Simulation summary

According to r2SCAN, the (10-13) surface of YZrRe3Os (P63mc) has a surface energy of 2.64 J m-2. According to r²SCAN+rVV10, a (0 0 1) slab of Bi4InS7 (Cm) has a surface energy of 0.30 J m-2. At the PBEsol level, a (1 1 1) slab of A15 trimolybdenum silicide (Pm-3n) shows a surface energy of 3.22 J m-2. At the r2SCAN level, the (151) surface of NbWB (Cmcm) shows a surface energy of 3.50 J m-2. According to r²SCAN+SOC, a (11-20) slab of Ba2Au2SnAs (P-6m2) (9.2 Å film) (remark: doubtful: it includes the strain energy of another functional's geometry) has a surface energy of 0.69 J m-2. At the r2SCAN level, a (1 0 0) slab of Ir2CuGa3 (C2) shows a surface energy of 1.41 J m-2. At the HSE06 level, a (1 1 0) slab of MgVRu2 (P4/mmm) (8.4 Å film) (remark: doubtful: it includes the strain energy of another functional's geometry) shows a surface energy of 2.50 J m-2. At the r²SCAN+U level, a (1 0 0) slab of Ni2Te3O8 (C2/c) (outermost layer a half layer of O, subsurface a half layer of Te, a half layer of O and O) shows a surface energy of 0.53 J m-2. At the r2SCAN level, a (1 1 0) slab of TiMo5 (C2/m) shows a surface energy of 3.11 J m-2. At the r²SCAN+rVV10 level, the (11-20) surface of CsCuPd3Se4 (P3m1) shows a surface energy of 0.63 J m-2. According to r2SCAN, a (1 1 0) slab of Na4Cu6Mg2As4SeS12 (I-42m) has a surface energy of 0.34 J m-2. According to r²SCAN+rVV10, the (001) surface of MgAl2Se4 (P-42m) has a surface energy of 0.68 J m-2.